Simulation summary

formula & space group & case & theory & remark & result \\
\hline
LaSiP$_{3}$ & P2$_{1}$/c, monoclinic & - & r²SCAN & - & elastic modulus c$_{46}$ 0.5 GPa \\
Bi$_{2}$SbS$_{4}$Br & C2/m, monoclinic & - & r2SCAN+rVV10 & - & V/N 24.6 Å³ per atom \\
YBaS$_{2}$F & P4/mmm, tetragonal & conduction electrons & r2SCAN with spin–orbit coupling & - & maximum PF/τ at 600 K with a Seebeck coefficient of at least 100 μV/K in magnitude 10 ×10¹⁰ W/(m K² s); maximum PF/τ at 900 K with a Seebeck coefficient of at least 100 μV/K in magnitude 22 ×10¹⁰ W/(m K² s) \\
Sr4GeS5 & I4/m & - & r²SCAN & doubtful & CBM effective mass 0.29 m0 \\
BeNb$_{5}$Si$_{2}$ & I4/mcm, tetragonal & - & GGA-PBEsol & - & mass per unit volume 7.21 g/cm^3; energy above the convex hull of competing phases 65 meV atom⁻¹; density of states at the Fermi level 0.72 per eV per atom \\
pyrochlore V$_{2}$Y$_{2}$O$_{7}$ & - & - & HSE & - & K$_{HSE06}$ 216 GPa; modulus of rigidity from HSE06 102 GPa; HSE06 Young's modulus 264 GPa \\
RbCsGeSeS$_{2}$ & C2/m, monoclinic & - & r2SCAN+rVV10 & - & energy above the hull (EAH) 6 meV atom⁻¹; E$_{coh}$ 3.53 eV per atom; mass per unit volume 3.63 g/cm^3 \\
TaLiF$_{6}$ & Fm-3m, cubic & - & r²SCAN & - & lithium electric field gradient (V$_{zz}$) 0.00 ×10²¹ V/m²; tantalum electric field gradient (V$_{zz}$) 0.00 ×10²¹ V/m²; fluorine electric field gradient (V$_{zz}$) 5.24 ×10²¹ V/m²; EFG asymmetry parameter η at the F site 0.00 \\
NaSrCeF6 & P3 & - & r2SCAN+U & - & energy above the hull (EAH) 0.0 meV atom⁻¹; mass per unit volume 4.83 g/cm^3 \\
SrMoW5S8 & P1 & at 10 GPa & SCAN+rVV10 & - & DOS within ~0.4 eV of E$_{F}$ 0.444 states/eV per atom \\
La$_{4}$As$_{2}$O$_{4}$S$_{5}$ & P1, triclinic & conduction electrons & r2SCAN with spin–orbit coupling & - & thermopower at 600 K for a doping level of 1e+18 cm⁻³ -723 μV/K; thermopower at 600 K for a doping level of 1e+19 cm⁻³ -524 μV/K; thermopower at 600 K for a doping level of 1e+20 cm⁻³ -326 μV/K; thermopower at 600 K for a doping level of 1e+21 cm⁻³ -128 μV/K \\
OsP$_{4}$ & C222$_{1}$, orthorhombic & in the FeP$_{4}$ lattice & GGA-PBEsol & without LO-TO splitting & highest phonon wavenumber at q = 0 (without LO–TO splitting) 629 cm^-1 \\
MgP$_{2}$O$_{6}$ & C2/c, monoclinic & point defect $\mathrm{Mg_{i}}$ & r2SCAN with HSE06 band edges & further charges may be stable & E(+2/0) - E$_{VBM}$ 4.20 eV; E$_{CBM}$ - E(+2/0) 3.54 eV \\
TaNaO$_{3}$ (01-18) & R3c, rhombohedral & - & r²SCAN & - & E$_{surf}$ 1.42 J/m^2 \\
MgS & P42/mnm & - & HSE & - & calculated minimum direct band gap 4.49 eV; calculated band gap including spin-orbit coupling 4.49 eV \\
GaAg$_{2}$Te$_{3}$ & Cc, monoclinic & - & r2SCAN+rVV10 & - & nearest-neighbour bond length d(Ga–Te) 2.60 angstrom; nearest-neighbour bond length d(Ag–Te) 2.72 angstrom \\